Calculated properties

Cl5 K1 Pb2 (P2₁/c) by vdW-DF3-opt2 (remark: it relaxed far from the starting structure; without LO-TO splitting) -> highest Γ-point phonon frequency 214 1/cm
Br2 Nb1 Se2 (C2/m) by HSE06+D3 -> minimum optical phonon frequency ω_min at the Γ point (imaginary modes negative) 56.89 1/cm
chalcopyrite CdSiAs₂ by PET-MAD-S 1.6 (machine-learned potential) -> minimum optical phonon frequency ω_min at the Γ point (imaginary modes negative) 55.27 1/cm
In2 Pt1 Sr1 (Cmcm) by r2SCAN -> ΔEf -0.80 eV per atom
Bi2 Br3 Cs3 I6 (P3̄m1) by HSE06 -> calculated direct gap Eg^dir 2.56 eV, calculated fundamental gap including spin–orbit effects 1.76 eV; vs observed: optical gap 2.05 eV
PdPt2Sn4 (Cm) by MACE-MPA-0 (machine-learned potential) -> bulk modulus 95 GPa
F6 Nb1 V1 (I4/mmm), biaxially strained by +1.5% in the (001) plane by HSE06 -> highest spin magnetic moment among all atomic sites 2.440 Bohr magnetons, E(ε) − E(0) 5.191 meV/atom, mean biaxial stress (tension positive) 3.201 GPa
In1 Mg1 Zn1 Zr1 (Pmmm) by r2SCAN -> C44 65.1 GPa, C55 65.3 GPa, C66 75.3 GPa
As1 K3 (P6₃/mmc) by r2SCAN+rVV10 and r2SCAN -> frequency of the most intense IR-active phonon 89 1/cm, integrated IR intensity (strongest peak) 180 km/mol, total IR intensity 432 km/mol, highest polar LO phonon frequency 159 1/cm
Mn1 S4 Sc2 (Fd3̄m) by r2SCAN -> band-gap shift per unit pressure -33.6 meV/GPa, calculated bandgap volume deformation potential αV 2.57 eV, calculated logarithmic volume derivative of the minimum direct bandgap 2.57 eV, volume dependence of the magnetic moment, ∂ln m/∂ln V 0.08, bulk modulus of elasticity 76.5 GPa
C₅H₉N₂O₈Tm (C222₁) by r2SCAN+rVV10 -> C44 19.5 GPa, C55 20.3 GPa, C66 11.5 GPa
film of trigonal SiO₂(101̄0) on hexagonal LiO(0001) by r2SCAN+rVV10 -> minimum interfacial distance 1.60 Å
Ba6 O1 S15 Ti5 (C222₁) by r2SCAN -> shear modulus G 26.9 GPa, Young's modulus (Y) 68.6 GPa, Poisson coefficient 0.28, density ρ 4.08 g/cm³, bulk modulus of elasticity 50.9 GPa, AU 0.28
Zr2.25Rh0.75N4 (Pnma), random alloy by HSE06 -> calculated band-gap energy 0.91 eV
Ta5Si3 on ZnO(0001) by r2SCAN with HSE06 band edges (remark: this method failed its lab check) -> n-type barrier height -0.38 eV, p-type barrier height 2.88 eV
Cu1 O6 Se2 Tl2 (C2/m) by r2SCAN+rVV10 -> size of the spin moment per copper atom with spin-orbit interaction included 0.63 Bohr magnetons